First-principles data

r2SCAN meta-GGA gives La₈Al (I4/mmm, No. 139) a real permittivity ε′ at 633 nm of -18 and an imaginary part of the dielectric function at 633 nm of 25.

r2SCAN meta-GGA predicts that VW₂Mo (F4̄3m, No. 216) has a real permittivity ε′ at 633 nm of -1.5 and an imaginary part of the dielectric function at 633 nm of 26.